TiCuTl3Te4 [P212121, No. 19], temperature: 300 by Boltzmann equation in PET-MAD, on a structure that the potential relaxed and DFT didn't => mean frequency-normalised phonon linewidth at room temperature from MLIP-based Boltzmann transport 13.68 %